Simulation summary

Experiment gives ZnO (P63mc) at ambient pressure a Grüneisen parameter of 0.81 and a standard entropy of 43.64 J/(mol K) (single crystal, 298.15 K, calorimetry). Experiment gives ZnO (zincite, P63mc) at ambient pressure a heat capacity of 40.25 J/(mol K) (298 K). According to DFT-PBEsol, zinc(II) oxide (ZnO) [F-43m, No. 216] (at 6 GPa) has a mean Grüneisen parameter at 300 K of 0.182, a heat capacity at constant pressure at 300 K of 39.28 J/(mol K) and an entropy at 298.15 K of 44.78 J/(mol K). As measured, Li (Im-3m) has a Grüneisen parameter of 0.81, a heat capacity of 25 J/(mol K) (bcc) and a standard entropy of 29.1 J/(mol K) (Na type (bcc), 298 K). At the DFT-PBEsol level, bcc lithium metal (Li) shows a mean Grüneisen parameter at 300 K of 0.786, a heat capacity at constant pressure at 300 K of 23.48 J/(mol K) and an entropy at 298.15 K of 27.28 J/(mol K). Experiment gives La (Mg type) a standard entropy of 13.6 cal/(mol K) (298 K). Experiment gives La (P63/mmc) a Grüneisen parameter of 0.7. Experiment gives La (hexagonal, P63/mmc) a heat capacity of 27.11 J/(mol K). At the DFT-PBEsol level, fcc lanthanum (La) shows a mean Grüneisen parameter at 300 K of 0.139, a heat capacity at constant pressure at 300 K of 25.96 J/(mol K) and an entropy at 298.15 K of 58.96 J/(mol K). Measurements on HgTe (F-43m) find a Grüneisen parameter of 0.46 (high-temperature value, thermal expansion), a heat capacity of 53.8 J/(mol K) (300 K) and a standard entropy of 111.5 J/(mol K) (sphalerite, 298 K). According to DFT-PBEsol, HgTe [F-43m] has a mean Grüneisen parameter at 300 K of 0.540, a heat capacity at constant pressure at 300 K of 49.10 J/(mol K) and an entropy at 298.15 K of 106.40 J/(mol K). Experimentally, BaSe (Fm-3m) at ambient pressure has a standard entropy of 89.6 J/(mol K) (298 K). At the DFT-PBEsol level, rock-salt BaSe [Fm-3m] (at 6 GPa) shows a mean Grüneisen parameter at 300 K of 1.128, a heat capacity at constant pressure at 300 K of 48.92 J/(mol K) and an entropy at 298.15 K of 84.24 J/(mol K).